{"formula": "Ge(SO4)2", "sg": "C2/c", "case": "p-type carriers", "xc": "HSE06+SOC", "remark": "The holes are so heavy that they may hop rather than move in bands, which the calculation assumes", "Seebeck coefficient at 900 K (doping 1e+18 per cm³) [μV/K]": 906, "Seebeck coefficient at 900 K (doping 1e+19 per cm³) [μV/K]": 707, "Seebeck coefficient at 900 K (doping 1e+20 per cm³) [μV/K]": 509, "Seebeck coefficient at 900 K (doping 1e+21 per cm³) [μV/K]": 311}
{"formula": "La2Rh6GeB", "sg": "Pmmn", "xc": "DFT-r2SCAN", "electrons per atom (filled shells, La 5d)": 2.0, "band centre from the Fermi level (filled shells, La 5d) [eV]": -2.50, "electrons per atom (filled shells, La 4f)": 0.2, "band centre from the Fermi level (filled shells, La 4f) [eV]": -1.76, "electrons per atom (filled shells, Rh 4d)": 8.3, "band centre from the Fermi level (filled shells, Rh 4d) [eV]": -2.21}